{"formula": "W2Ti2CuAl3", "sg": "P4mm, tetragonal", "xc": "HSE12s+SOC", "unit cell volume [Å³]": 121.2, "number of atoms in the cell": 8, "volume per atom [Å³]": 15.15}
{"formula": "BaFeZnP2", "sg": "P4/nmm, tetragonal", "xc": "r²SCAN", "cell volume V [Å³]": 202.5, "number of atoms in the cell": 10, "volume per atom [Å³]": 20.25}
{"formula": "EuCu2Al", "sg": "R-3m, rhombohedral", "xc": "SevenNet-l3i5 (machine-learned potential)", "volume of the unit cell (hexagonal axes) [Å³]": 237.3, "number of atoms in the cell": 12}
{"formula": "rock-salt NbC", "sg": "Fm-3m", "xc": "GGA-PBE", "unit cell volume [Å³]": 89.70, "number of formula units Z": 4, "volume per atom [Å³]": 11.21}
{"formula": "CaCu3Ga2", "sg": "P6/mmm", "xc": "r²SCAN", "unit cell volume [Å³]": 95.52, "number of formula units Z": 1}
{"formula": "vacancy-ordered double perovskite Cs2SnBr6", "sg": "Fm-3m, cubic", "xc": "MACE-MPA-0 (machine-learned potential)", "unit-cell volume (36 atoms) [Å³]": 1424}
{"formula": "Cs3RbHg4", "sg": "P1, triclinic", "xc": "PET-MAD-S 1.6 (machine-learned potential)", "cell volume [Å³]": 360.6, "number of formula units Z": 1, "volume per atom [Å³]": 45.08}
{"formula": "CdHgZn2S4", "sg": "Ama2, orthorhombic", "xc": "PET-OMat-S (machine-learned potential)", "cell volume [Å³]": 742.5, "number of formula units Z": 4}
{"formula": "Ti3Pb", "sg": "Cmcm, orthorhombic", "xc": "GGA-PBEsol", "volume of the conventional unit cell (16 atoms) [Å³]": 286.0}
{"formula": "MgAs2", "sg": "I4_122, tetragonal", "xc": "LDA", "unit cell volume [Å³]": 281.1, "number of formula units Z": 4}
{"formula": "Zn2SnSiO6", "sg": "R3, rhombohedral", "xc": "rigid-ion Morse (force field)", "unit cell volume (hexagonal axes) [Å³]": 295.9, "number of formula units Z": 3}
{"formula": "Ca2Pt2Ge", "sg": "Fdd2, orthorhombic", "xc": "r²SCAN", "unit-cell volume [Å³]": 854.0, "number of atoms in the cell": 40}